Computed values

[r2SCAN+rVV10] TlPb2InBr6 (R3): electron DOS effective mass = 7.4 m0, effective density of states in the conduction band at 300 K = 5e+20 cm^-3, energy separation between the two lowest conduction bands = 0.00 eV, mh = 2.4 m0, valence-band density-of-states effective mass = 2.3 m0, effective density of states for holes at T = 300 K = 8.7e+19 cm^-3
[r2SCAN+U] Rb2NiF4 (I4/mmm): electron DOS effective mass = 7.6 m0, effective density of states in the conduction band at 300 K = 5.3e+20 cm^-3, ΔE to next CB (same spin) = 0.26 eV, mh = 29 m0, valence-band density-of-states effective mass = 25 m0, effective density of states for holes at T = 300 K = 3.1e+21 cm^-3
[r2SCAN+rVV10] C12H12CoN2O6V2 (P-1): electron DOS effective mass = 9.7 m0, effective density of states in the conduction band at 300 K = 7.5e+20 cm^-3, ΔE to next CB (same spin) = 0.04 eV, mh = 25 m0, valence-band density-of-states effective mass = 12 m0, effective density of states for holes at T = 300 K = 1.1e+21 cm^-3
[r2SCAN+rVV10] C14H7F4NO (P-1): electron DOS effective mass = 23 m0, effective density of states in the conduction band at 300 K = 2.8e+21 cm^-3, energy separation between the two lowest conduction bands = 0.18 eV, valence-band density-of-states effective mass = 21 m0, effective density of states for holes at T = 300 K = 2.4e+21 cm^-3, energy spacing of the two uppermost valence bands = 0.08 eV
[r2SCAN+rVV10] C12H14Br2N2PdS (P-1): electron DOS effective mass = 2.6 m0, effective density of states in the conduction band at 300 K = 1.1e+20 cm^-3, energy separation between the two lowest conduction bands = 0.02 eV, mh = 32 m0, valence-band density-of-states effective mass = 14 m0, effective density of states for holes at T = 300 K = 1.4e+21 cm^-3
[DFT-r2SCAN] half-Heusler DyPtSb: electron DOS effective mass = 0.059 m0, effective density of states in the conduction band at 300 K = 3.6e+17 cm^-3, energy separation between the two lowest conduction bands = 1.15 eV, mh = 0.23 m0, valence-band density-of-states effective mass = 0.78 m0, effective density of states for holes at T = 300 K = 1.7e+19 cm^-3
[r2SCAN+rVV10] TcBr3Cl (Cc): electron DOS effective mass = 9.6 m0, effective density of states in the conduction band at 300 K = 7.4e+20 cm^-3, ΔE to next CB (same spin) = 0.01 eV, mh = 6.2 m0, valence-band density-of-states effective mass = 7.2 m0, effective density of states for holes at T = 300 K = 4.8e+20 cm^-3
[r2SCAN+rVV10] Rb2Re3Se6 (C2/c): electron DOS effective mass = 2.1 m0, effective density of states in the conduction band at 300 K = 7.6e+19 cm^-3, energy separation between the two lowest conduction bands = 0.18 eV, mh = 1.5 m0, valence-band density-of-states effective mass = 2.1 m0, effective density of states for holes at T = 300 K = 7.7e+19 cm^-3